DFT results

| formula | space group | case | method | remark | result |
|---|---|---|---|---|---|
| PbMg2H6 | P4/mmm | - | DFT-HSE06 | without LO-TO splitting | highest Γ-point phonon frequency 1756 1/cm |
| Rb2CsGeF7 | P4/mbm, #127 | - | r2SCAN+SOC | - | spin-splitting energy ΔE (VB) 0.00 meV; valence-band spin-splitting coefficient α 0.00 eV Å; conduction-band spin splitting 0.00 meV; spin-splitting strength α in the conduction band 0.00 eV Å |
| CaGeF6 | Fm-3m, #225 | - | HSE06+BSE | - | exciton binding energy (lowest direct state) 3.152 eV; optical gap (lowest bright exciton) 6.559 eV; index of refraction at 589 nm (excitons included) 1.433 |
| beta-ErB3H12 | - | - | DFT-r2SCAN | 4f levels left out | convex hull distance ΔE_hull 0.0 meV per atom; ρ 2.19 g cm⁻³ |
| Sn3MgBa | I-4m2, #119 | - | DFT-r2SCAN | - | plasma frequency 3.07 eV; Fermi-surface rms average of vF 6.69 ×10⁵ m/s; interconnect figure of merit ρλ 36.3 ×10⁻¹⁶ Ω m²; ωp,min 3.04 eV; maximum plasma energy ħω_p 3.09 eV; resistivity–mean free path product along the best axis 35.3 ×10⁻¹⁶ Ω m² |
| InCu2GeTe4 | I-42m, #121 | - | r2SCAN+rVV10 | - | dNN(Cu–Te) 2.56 Å; dNN(Ge–Te) 2.76 Å; dNN(In–Te) 2.81 Å |
| ilmenite-type MgGeO3 | R-3 | O vacancy | r2SCAN with HSE06 band edges | - | E(2+/+) - E_VBM 3.13 eV; E_CBM - E(2+/+) 2.80 eV; E(+/0) - E_VBM 3.29 eV; donor ionization energy (+/0) 2.65 eV; acceptor ionization energy (0/−) 5.71 eV; E_CBM - E(0/−) 0.23 eV |
| Ba2Sc2B4O11 | C2/c, #15 | Zr substituting for Sc, Wyckoff 4c, x = 0.25, y = 0.25, z = 0, in the chemical potential limit that most favors the defect | r2SCAN with HSE06 band edges | further charges may be stable | formation energy in the +1 charge state with the Fermi level at the valence band maximum -3.14 eV; formation energy in the 0 charge state with the Fermi level at the valence band maximum 1.25 eV; formation energy in the -1 charge state with the Fermi level at the valence band maximum 6.58 eV |
| Ni2Ti2GeSi | P4mm, #99 | - | DFT-r2SCAN | - | ρλ along the c-axis 24.07 10⁻¹⁶ Ω m² |
| BaGeTeO6 | P-6c2, #188 | Al substituting for Ge | DD-RSH-CAM | further charges may be stable | acceptor ionization energy (0/−) 2.71 eV; E_CBM - E(0/−) 4.26 eV |
| Zn3HgSe4 | Pmn21, #31 | Se on the Zn site, Wyck. 2a, frac. coords. 0 0.83 0.49 | r2SCAN+rVV10 with HSE06 band edges | - | zero-phonon line for hole capture in charge state -2 1.23 eV; lattice reorganization energy λ (h⁺ capture, initial q = -2) 0.36 eV; average phonon energy ⟨ħω⟩ for hole trapping at a defect of charge -2 14 meV; S (Huang–Rhys, lower bound) for h⁺ capture at q = -2 25.3; classical nonradiative hole-trapping barrier (defect charge -2 before capture) 0.53 eV; peak emission energy Eem for hole capture at charge -2 (if radiative) 0.87 eV |
| Ra2Ge | Pnma, #62 | - | DFT-r2SCAN | - | EFG tensor eigenvalue Vzz for Ge 1.10 ×10²¹ V/m²; ηQ(Ge) 0.27; absolute value of eQV_zz/h at the germanium nucleus 5.20 MHz; highest nuclear quadrupole resonance frequency of germanium 0.862 MHz |
| Sr2NaSbO | P4/mmm, #123 | - | r2SCAN+rVV10 | - | convex hull distance ΔE_hull 14 meV per atom; atomization energy per atom 3.95 eV/atom; ρ 4.59 g cm⁻³; E_form (SOC) -1.820 eV/atom |
| wurtzite AlSb | - | (10-13) surface plane | r2SCAN+rVV10 | - | surface energy γ 0.81 J/m2 |
| RbNaSiF6 | P312 | - | DFT-HSE06 | - | theoretical smallest valence-to-conduction band separation at the same k-point 9.05 eV; theoretical E_gap with SO coupling 9.01 eV |
| WSi2 | P6222, #180 | - | Boltzmann transport in two models of scattering (r2SCAN's bands fitted to HSE06's, with spin-orbit coupling) | - | two-signed Seebeck coefficient at 600 K 29 uV/K |
| RbPbO2 | P-1 | - | DFT-HSE06 | - | theoretical smallest valence-to-conduction band separation at the same k-point 2.90 eV; theoretical E_gap with SO coupling 2.74 eV; theoretical Eg^dir (with SOC) 2.91 eV |
| Pd3Mg2Si | R-3m, #166 | - | DFT-r2SCAN | - | formation energy per atom -0.69 eV/atom |
| MoW2GeC4 | P3m1, #156 | biaxially strained by +0.5% in the (11-20) plane | PET-OMat-S (machine-learned potential) | - | lowest optical phonon frequency at Γ (imaginary shown as negative) 46.35 1/cm |
| Zn6Pt4Ba | P-6m2, #187 | - | DFT-r2SCAN | - | Re(ε) at 633 nm -12; ε″(633 nm) 19 |
| Zn5MgCs4Te8 | I222, #23 | - | DFT-r2SCAN | - | formation energy per atom -0.93 eV/atom |
| PdCo2InSb | P3m1 | - | MACE-MPA-0 (machine-learned potential) | - | C44 51.51 GPa; isotropic Poisson ratio (VRH) 0.323; longitudinal sound speed in the polycrystalline material 4.429 km/s; S-wave velocity of the polycrystalline material 2.263 km/s; θD from the mean sound velocity 296.6 K |
| SnHfO4 | P-421m, #113 | - | HSE06+BSE | - | index of refraction at 589 nm (excitons included) 2.060 |
| In2Si2S3O3 | P1, #1 | uniaxially strained by +1% along [001] | DFT-PBEsol | - | cell volume per atom 17.2 A^3/atom |
| C14H34B18CoOS4 | P1, #1 | - | r2SCAN+rVV10 | - | dNN(Co–C) 2.02 Å |
| ZnHgCaSi2 | I-4m2, #119 | - | WC | - | DOS within ~0.2 eV of EF 0.192 states/eV per atom |
| YIrGa5 | P4/mmm | - | DFT-r2SCAN | - | 4d orbital population per Y atom (occupied states) 2.4; occupied Y 4d band centre relative to EF -3.04 eV; 5d orbital population per Ir atom (occupied states) 8.1; occupied Ir 5d band centre relative to EF -3.47 eV; 4s orbital population per Ga atom (occupied states) 1.1; occupied Ga 4s band centre relative to EF -6.75 eV |
| PbTiC2 | P3m1, #156 | in the unit cell of GePbC2 | r2SCAN+rVV10 | - | DOS within ~0.4 eV of EF 0.230 states/eV per atom |
| In6PdBa | P4/mmm, #123 | - | DFT-r2SCAN | - | mean Bader effective charge QB of Ba 1.22 e; mean Bader effective charge QB of Pd -0.86 e; mean Bader effective charge QB of In -0.06 e |
| Sc3N2 | R-3m | - | DFT-r2SCAN | - | cell volume per atom 14.2 A^3/atom |
| Ba4TlSbO8 | Cmmm, #65 | - | r2SCAN shifted to the HSE06 gap | - | refractive index along the a axis at 589 nm 2.00; refractive index at 589 nm for light polarized along b 2.10; index of refraction along c at a wavelength of 589 nm 2.00 |
| USc2Cs2Se6 | C2/m, #12 | - | r2SCAN+rVV10 | - | EFG tensor eigenvalue Vzz for Cs -13.0 ×10²¹ V/m²; ηQ(Cs) 0.03; absolute value of eQV_zz/h at the cesium nucleus 1.08 MHz; highest nuclear quadrupole resonance frequency of cesium 0.232 MHz; EFG tensor eigenvalue Vzz for Sc 0.197 ×10²¹ V/m²; ηQ(Sc) 0.14 |